Simulation summary

r2SCAN+rVV10 run on TlPrHg2Te4 (P3m1) finished: crystal density = 7.33 g/cm³